DFT results

Crystal & Space group & Functional & Lowest zone-centre optic mode frequency (negative when imaginary) [1/cm] \\
\hline
Al$_{3}$Ta$_{2}$Si & Fmmm & r2SCAN meta-GGA & 85.99 \\